First-principles data

Formula; Space group; Case; Functional; Remark; Result
K₂U₃O₈(IO₃)₄; #2; -; DFT-r2SCAN; -; net spin moment 0.00 μB/atom
BaRuO4; I41/a; double counting: following, bands: pbesol, kelvin: 600; PBEsol+DMFT at 600 K; -; magnetic-ion contribution to the states at the poorer edge of the DMFT gap (0 if there is no gap or a wide band sets it) 45 %
BaPdSiGe2; I4mm; -; DFT-r2SCAN; -; cell volume per atom 21.1 Å3/atom
HoIrSi; #62; -; DFT-r2SCAN; -; product of resistivity and electron mean free path along the least favourable axis 35.9 ×10⁻¹⁶ Ω m²
zinc-blende ZnTe; -; vacancy on the zinc sublattice; DFT-HSE06; -; "(-1/-2) thermodynamic transition level above the valence band edge 0.61 eV; (-1/-2) thermodynamic transition level below the conduction band edge 1.71 eV"
PaTcH₅; #71; -; DFT-r2SCAN; -; product of resistivity and electron mean free path along the least favourable axis 138 ×10⁻¹⁶ Ω m²
Ti₂MnRh₃; #65; -; DFT-r2SCAN; -; "slope of ln(magnetic moment) vs. ln(volume) 0.53; bulk modulus (K) 196 GPa"
Sr3Hf2O7; Cmc21; neutral O vacancy, O-rich; DFT-r2SCAN; -; energy of formation 6.73 eV
HfNbPd; P4/nmm; -; DFT-r2SCAN; -; "Hf 5d projected DOS at the Fermi level (states/eV per Hf atom) 0.80; Nb 4d projected DOS at the Fermi level (states/eV per Nb atom) 0.84; Pd 4d projected DOS at the Fermi level (states/eV per Pd atom) 0.15"
Ag₄SnSe₅; -; (001) slab, t ≈ 8 Å, outermost Sn atoms replaced with Pb; DFT-PBEsol; -; average DOS within approximately ±0.2 eV of the Fermi level 0.709 states/eV per atom
CrBON; #26; at T = 600 K; DFT-r2SCAN; -; "phonon frequency at which cumulative κ_lat reaches 50% of the total 196 cm⁻¹; phonon frequency at which cumulative κ_lat reaches 90% of the total 518 cm⁻¹"
K₃Co₂O₄; #15; -; r2SCAN+U; -; heat of formation -1.40 eV per atom
CdIn₂S₄; #121; -; DFT-PBEsol; -; lowest optical phonon frequency at Γ (imaginary shown as negative) 66.92 cm⁻¹
Mo₂Ga₃Al₄; #12; -; DFT-r2SCAN; -; "average Bader charge of Mo -1.05 e; average Bader charge of Ga -0.44 e; average Bader charge of Al 0.86 e"
Ag2Cu2O3; I41/amd; at 300 K; DFT-r2SCAN; -; "median mean free path of heat-carrying phonons 11 nm; κ-weighted median phonon speed 2.0 km/s; median relaxation time of heat-carrying phonons 4.4 ps"
K₄Na₂BiAs; #187; -; r2SCAN+rVV10 shifted to the HSE06 gap; -; "theoretical absorption onset energy minus bandgap 0.33 eV; E_onset (direct absorption, α = 10/μm) 1.93 eV; absorption coefficient at 589 nm from direct transitions 19 per μm; η_max of an ideal 0.5 μm thick solar cell (direct transitions only) 10.9 %"
IrCu₂Al₄; #65; 3 GPa; PET-OMAD-S (machine-learned potential); -; cell volume per atom 14.0 Å3/atom
K2Cu2MgSe4; C2/m; -; DFT-r2SCAN; -; density of electronic states at ε_F 0.65 per eV per atom
As₂SeS₂; #166; n-type carriers; r2SCAN + spin-orbit coupling; The undoped crystal's own electrons and holes change the coefficient by 10 μV/K or more up to 10¹⁹ per cm³ at 900 K, and the second set's often at heavier doping and lower temperature too. Those values hang on the gap, and on giving electrons and holes the same relaxation time. r2SCAN usually makes a gap too narrow. HSE06 gives these bands a gap of 1.16 eV; "thermoelectric power (TEP) at 300 K with doping of 1e+18 per cubic centimetre -452 μV/K; thermoelectric power (TEP) at 300 K with doping of 1e+19 per cubic centimetre -265 μV/K; thermoelectric power (TEP) at 300 K with doping of 1e+20 per cubic centimetre -115 μV/K; thermoelectric power (TEP) at 300 K with doping of 1e+21 per cubic centimetre -71 μV/K"
MnFeNi₆; #123; -; DFT-r2SCAN; -; "ρ 8.73 g/cc; decomposition energy (negative if stable) -2 meV/atom; crystal binding energy relative to isolated atoms 4.65 eV per atom; D(E_F) 0.43 per eV per atom"
Sc₂MnIr₃Si₄; #115; -; r2SCAN + spin-orbit coupling; -; "anisotropy constant K 1.16 MJ/m³; anisotropy energy E_ani 1.1 meV per magnetic atom"
TlSn₂Br₅; #140; -; r2SCAN+rVV10; -; m_n* parallel to the (001) plane 0.31 m_e
Au(100)/PbClF(001) interface; -; -; r2SCAN+rVV10; this method failed a lab check: work of separation; separation work 0.496 J/m²
CaBi₄Cu₃O₁₂; #204; -; r2SCAN+U; -; net spin moment 0.00 μB/atom